Calculated properties

## BaCu<sub>2</sub>GeS<sub>4</sub>(10-10) (space group P3<sub>1</sub>21, no. 152), top layer S, then Ge, from the bulk band edges
hybrid DFT (HSE06) results
E<sub>vac</sub> − E<sub>CBM</sub>: 3.0 eV

## LuScIn (space group P6<sub>3</sub>/mmc, no. 194)
DFT (r2SCAN) results
hyperbolic bandwidth: 0.00 eV
average interband ε₂ between 800 and 2500 nm: 25